Q: What does r²SCAN+U give for CoCuF₆Fe in P4₂nm, no. 102?
A: The magnitude of the Co quadrupole coupling constant is 94.5 MHz, the highest Co NQR frequency is 20.0 MHz, the electric field gradient Vzz at Fe is 13.7 ×10²¹ V/m² and the iron electric field gradient (EFG) asymmetry parameter is 0.11.

Task: estimate the r2SCAN meta-GGA result for Au₈In₂Pd in C2/m, no. 12.
Answer: magnitude of the In quadrupole coupling constant 80.7 MHz and highest In NQR frequency 12.6 MHz

Q: What does r²SCAN+rVV10 give for GeK₃S₈U₃ in R-3m, no. 166?
A: The magnitude of the Ge quadrupole coupling constant is 9.10 MHz and the highest Ge NQR frequency is 1.52 MHz.

Q: What does r²SCAN+rVV10 give for Cl₈H₂RbRu in P-1, no. 2?
A: The magnitude of the Ru quadrupole coupling constant is 40.1 MHz, the highest Ru NQR frequency is 11.5 MHz, the electric field gradient Vzz at H is 2.06 ×10²¹ V/m², the hydrogen electric field gradient (EFG) asymmetry parameter is 0.02, the magnitude of the H quadrupole coupling constant is 0.142 MHz and the highest H NQR frequency is 0.107 MHz.

Task: estimate the r2SCAN meta-GGA result for NPtTaTi₂ in P4/mmm, no. 123.
Answer: magnitude of the Ta quadrupole coupling constant 2420 MHz, highest Ta NQR frequency 519 MHz, electric field gradient Vzz at N 0.13 ×10²¹ V/m², nitrogen electric field gradient (EFG) asymmetry parameter 0.00, magnitude of the N quadrupole coupling constant 0.063 MHz and highest N NQR frequency 0.047 MHz

Q: What does r2SCAN meta-GGA give for Hf2ZrNiPd3As4 in Pm?
A: The magnitude of the Ni quadrupole coupling constant is 5.26 MHz and the highest Ni NQR frequency is 2.64 MHz.

Task: estimate the r2SCAN meta-GGA result for Co₃Ni₄V in I4/mmm, no. 139.
Answer: magnitude of the Ni quadrupole coupling constant 5.01 MHz and highest Ni NQR frequency 2.85 MHz

Task: estimate the r2SCAN meta-GGA result for AlOSc₃ in P6₃/mmc, no. 194.
Answer: magnitude of the Al quadrupole coupling constant 1.21 MHz, highest Al NQR frequency 0.364 MHz, electric field gradient Vzz at O -2.96 ×10²¹ V/m², oxygen electric field gradient (EFG) asymmetry parameter 0.00, magnitude of the O quadrupole coupling constant 1.83 MHz and highest O NQR frequency 0.549 MHz

Task: estimate the r2SCAN meta-GGA result for MnPt₂Ti in Pmmm, no. 47.
Answer: magnitude of the Mn quadrupole coupling constant 11.3 MHz and highest Mn NQR frequency 3.20 MHz

Q: What does r²SCAN+rVV10 give for Bi₃Ca₂In in C2/c, no. 15?
A: The magnitude of the In quadrupole coupling constant is 150 MHz and the highest In NQR frequency is 24.5 MHz.

Q: What does r2SCAN meta-GGA give for AsPdS in P2₁3, no. 198?
A: The magnitude of the S quadrupole coupling constant is 12.1 MHz and the highest S NQR frequency is 6.05 MHz.

Task: estimate the r²SCAN+rVV10 result for Ga₂GeTe in I-42d, no. 122.
Answer: magnitude of the Ge quadrupole coupling constant 2.73 MHz, highest Ge NQR frequency 0.455 MHz, electric field gradient Vzz at Te -2.03 ×10²¹ V/m² and tellurium electric field gradient (EFG) asymmetry parameter 0.00

Q: What does r²SCAN+rVV10 give for C₁₂H₁₀Cl₂NNaO₅ in P-1, no. 2?
A: The magnitude of the N quadrupole coupling constant is 1.11 MHz and the highest N NQR frequency is 0.847 MHz.

Task: estimate the r2SCAN meta-GGA result for Co₂Ge₂Sc in I4/mmm, no. 139.
Answer: magnitude of the Co quadrupole coupling constant 15.0 MHz, highest Co NQR frequency 3.22 MHz, electric field gradient Vzz at Ge 4.92 ×10²¹ V/m², germanium electric field gradient (EFG) asymmetry parameter 0.00, magnitude of the Ge quadrupole coupling constant 23.3 MHz and highest Ge NQR frequency 3.88 MHz

Task: estimate the r²SCAN+rVV10 result for GeKS₄Tb in P2₁, no. 4.
Answer: magnitude of the Ge quadrupole coupling constant 13.8 MHz and highest Ge NQR frequency 2.18 MHz

Task: estimate the r2SCAN meta-GGA result for AlRuTi₂ in P4/mmm, no. 123.
Answer: magnitude of the Ru quadrupole coupling constant 16.6 MHz, highest Ru NQR frequency 4.98 MHz, electric field gradient Vzz at Al -0.18 ×10²¹ V/m², aluminum electric field gradient (EFG) asymmetry parameter 0.00, magnitude of the Al quadrupole coupling constant 0.631 MHz and highest Al NQR frequency 0.189 MHz

Q: What does r²SCAN+U give for BaLa4Cr4TiO15 in C2/c?
A: The magnitude of the Ti quadrupole coupling constant is 18.6 MHz and the highest Ti NQR frequency is 3.89 MHz.

Q: What does r2SCAN meta-GGA give for AuGaSnZr in Pmmm, no. 47?
A: The magnitude of the Ga quadrupole coupling constant is 41.5 MHz, the highest Ga NQR frequency is 21.0 MHz, the electric field gradient Vzz at Sn is 20.1 ×10²¹ V/m² and the tin electric field gradient (EFG) asymmetry parameter is 0.08.

Q: What does r2SCAN meta-GGA give for AsCsF₃I in C2/m, no. 12?
A: The magnitude of the As quadrupole coupling constant is 175 MHz, the highest As NQR frequency is 87.3 MHz, the electric field gradient Vzz at I is -8.35 ×10²¹ V/m², the iodine electric field gradient (EFG) asymmetry parameter is 0.20, the magnitude of the I quadrupole coupling constant is 139 MHz and the highest I NQR frequency is 41.3 MHz.

Task: estimate the r²SCAN+rVV10 result for Ba2SbSe3 in Immm.
Answer: magnitude of the Sb quadrupole coupling constant 341 MHz and highest Sb NQR frequency 98.6 MHz

Q: What does r²SCAN+U give for Cl₆KLiPu in P-31c, no. 163?
A: The magnitude of the Li quadrupole coupling constant is 0.015 MHz, the highest Li NQR frequency is 0.008 MHz, the electric field gradient Vzz at Cl is 5.68 ×10²¹ V/m², the chlorine electric field gradient (EFG) asymmetry parameter is 0.52, the magnitude of the Cl quadrupole coupling constant is 11.2 MHz and the highest Cl NQR frequency is 5.86 MHz.

Task: estimate the r²SCAN+rVV10 result for BiLaS₃ in P2₁/c, no. 14.
Answer: magnitude of the Bi quadrupole coupling constant 236 MHz and highest Bi NQR frequency 37.0 MHz

Q: What does r2SCAN meta-GGA give for Al₂BaZn₂ in I4/mmm, no. 139?
A: The magnitude of the Zn quadrupole coupling constant is 6.52 MHz, the highest Zn NQR frequency is 1.96 MHz, the electric field gradient Vzz at Al is 0.39 ×10²¹ V/m², the aluminum electric field gradient (EFG) asymmetry parameter is 0.00, the magnitude of the Al quadrupole coupling constant is 1.38 MHz and the highest Al NQR frequency is 0.413 MHz.

Q: What does r2SCAN meta-GGA give for BiInPd₆ in P4/mmm, no. 123?
A: The magnitude of the Bi quadrupole coupling constant is 20.9 MHz and the highest Bi NQR frequency is 3.48 MHz.

Q: What does r2SCAN meta-GGA give for lithium thioantimonate (Li₃SbS₄) in I-42m, no. 121?
A: The magnitude of the S quadrupole coupling constant is 34.3 MHz and the highest S NQR frequency is 17.2 MHz.

Q: What does r2SCAN meta-GGA give for GeLi₃NaO₄ in I4₁/a, no. 88?
A: The magnitude of the Ge quadrupole coupling constant is 12.8 MHz and the highest Ge NQR frequency is 2.10 MHz.

Task: estimate the r²SCAN+rVV10 result for Br₄Cl₂Cs₂Te in I4/mmm, no. 139.
Answer: magnitude of the Cl quadrupole coupling constant 32.1 MHz and highest Cl NQR frequency 16.0 MHz

Task: estimate the r2SCAN meta-GGA result for rubidium hexafluorozirconate (Rb₂ZrF₆) in Cmcm, no. 63.
Answer: magnitude of the Zr quadrupole coupling constant 38.5 MHz and highest Zr NQR frequency 10.5 MHz

Q: What does r2SCAN meta-GGA give for InSr₂Zn₂ in Cmmm, no. 65?
A: The magnitude of the Zn quadrupole coupling constant is 15.8 MHz, the highest Zn NQR frequency is 4.57 MHz, the electric field gradient Vzz at In is -6.37 ×10²¹ V/m², the indium electric field gradient (EFG) asymmetry parameter is 0.69, the magnitude of the In quadrupole coupling constant is 119 MHz and the highest In NQR frequency is 19.0 MHz.

Q: What does r2SCAN meta-GGA give for Ga₂InSn₄ in Cmmm, no. 65?
A: The magnitude of the Ga quadrupole coupling constant is 12.6 MHz and the highest Ga NQR frequency is 6.56 MHz.

Task: estimate the r2SCAN meta-GGA result for KNa2BN2 in I4/mmm.
Answer: magnitude of the Na quadrupole coupling constant 1.55 MHz, highest Na NQR frequency 0.777 MHz, electric field gradient Vzz at B -3.49 ×10²¹ V/m², boron electric field gradient (EFG) asymmetry parameter 0.00, magnitude of the B quadrupole coupling constant 3.43 MHz and highest B NQR frequency 1.71 MHz

Q: What does r2SCAN meta-GGA give for KCaCuF6 in Imma?
A: The magnitude of the Ca quadrupole coupling constant is 4.34 MHz, the highest Ca NQR frequency is 0.836 MHz, the electric field gradient Vzz at Cu is 8.06 ×10²¹ V/m², the copper electric field gradient (EFG) asymmetry parameter is 0.04, the magnitude of the Cu quadrupole coupling constant is 42.9 MHz and the highest Cu NQR frequency is 21.4 MHz.